DFT results

Task: estimate the r2SCAN meta-GGA result for La6Ge3N2 in No. 139 (remark: metallic, and in good metals electrons carry most of the heat).
Answer: ratio of bulk modulus to shear modulus 2.18, longitudinal speed of sound 4.13 km s⁻¹, speed of sound (transverse waves) 2.21 km s⁻¹, average sound velocity 2.47 km s⁻¹, Debye temp. 244 K and κ_min 0.52 W/(m·K)

Task: estimate the r2SCAN+rVV10 result for AgTe in No. 12 (remark: metallic, and in good metals electrons carry most of the heat).
Answer: ratio of bulk modulus to shear modulus 2.68, longitudinal speed of sound 2.78 km s⁻¹, speed of sound (transverse waves) 1.39 km s⁻¹, average sound velocity 1.55 km s⁻¹, Debye temp. 157 K and κ_min 0.36 W/(m·K)

Q: What does r2SCAN meta-GGA give for melilite-type Y2Be2SiO7?
A: The ratio of bulk modulus to shear modulus is 1.78, the longitudinal speed of sound is 8.26 km s⁻¹, the speed of sound (transverse waves) is 4.68 km s⁻¹, the average sound velocity is 5.20 km s⁻¹, the Debye temp. is 707 K and the κ_min is 2.0 W/(m·K).

Q: What does r2SCAN meta-GGA give for CaZn2P2 in No. 164?
A: The ratio of bulk modulus to shear modulus is 1.48, the longitudinal speed of sound is 5.90 km s⁻¹, the speed of sound (transverse waves) is 3.52 km s⁻¹, the average sound velocity is 3.90 km s⁻¹, the Debye temp. is 435 K and the κ_min is 1.0 W/(m·K).

Task: estimate the r2SCAN meta-GGA result for Sc4Co2Au in No. 166 (remark: metallic, and in good metals electrons carry most of the heat).
Answer: ratio of bulk modulus to shear modulus 2.06, longitudinal speed of sound 4.62 km s⁻¹, speed of sound (transverse waves) 2.51 km s⁻¹, average sound velocity 2.80 km s⁻¹, Debye temp. 316 K and κ_min 0.77 W/(m·K)

Task: estimate the r2SCAN meta-GGA result for Fe3Zn2 in No. 2 (remark: metallic, and in good metals electrons carry most of the heat).
Answer: ratio of bulk modulus to shear modulus 2.40, longitudinal speed of sound 5.20 km s⁻¹, speed of sound (transverse waves) 2.69 km s⁻¹, average sound velocity 3.02 km s⁻¹, Debye temp. 387 K and κ_min 1.1 W/(m·K)

Task: estimate the r2SCAN+rVV10 result for CsHoCdTe3 in No. 63.
Answer: ratio of bulk modulus to shear modulus 1.50, longitudinal speed of sound 2.66 km s⁻¹, speed of sound (transverse waves) 1.58 km s⁻¹, average sound velocity 1.75 km s⁻¹, Debye temp. 157 K and κ_min 0.29 W/(m·K)

Task: estimate the r2SCAN meta-GGA result for DyRuB2 in No. 62 (remark: metallic, and in good metals electrons carry most of the heat).
Answer: ratio of bulk modulus to shear modulus 1.69, longitudinal speed of sound 6.04 km s⁻¹, speed of sound (transverse waves) 3.48 km s⁻¹, average sound velocity 3.86 km s⁻¹, Debye temp. 497 K and κ_min 1.4 W/(m·K)

Task: estimate the r2SCAN meta-GGA result for Ba2IrO4 in No. 142 (remark: metallic, and in good metals electrons carry most of the heat).
Answer: ratio of bulk modulus to shear modulus 2.36, longitudinal speed of sound 4.81 km s⁻¹, speed of sound (transverse waves) 2.51 km s⁻¹, average sound velocity 2.80 km s⁻¹, Debye temp. 335 K and κ_min 0.88 W/(m·K)

Q: What does r2SCAN+U give for InMoO4 in P21/c?
A: The ratio of bulk modulus to shear modulus is 2.54, the longitudinal speed of sound is 6.43 km s⁻¹, the speed of sound (transverse waves) is 3.26 km s⁻¹, the average sound velocity is 3.66 km s⁻¹, the Debye temp. is 475 K and the κ_min is 1.4 W/(m·K).

In the lab, CdO (NaCl type, Fm-3m) shows a Debye temperature of 255 K (298 K, diffraction, X-ray Debye-Waller factors).
Task: estimate the r2SCAN meta-GGA result for CdO in No. 136.
Answer: ratio of bulk modulus to shear modulus 7.54, longitudinal speed of sound 4.12 km s⁻¹, speed of sound (transverse waves) 1.38 km s⁻¹, average sound velocity 1.58 km s⁻¹, Debye temp. 182 K and κ_min 0.58 W/(m·K)

Task: estimate the r2SCAN meta-GGA result for LaMg2PtSi in I4mm (remark: metallic, and in good metals electrons carry most of the heat).
Answer: ratio of bulk modulus to shear modulus 2.15, longitudinal speed of sound 4.50 km s⁻¹, speed of sound (transverse waves) 2.41 km s⁻¹, average sound velocity 2.70 km s⁻¹, Debye temp. 288 K and κ_min 0.67 W/(m·K)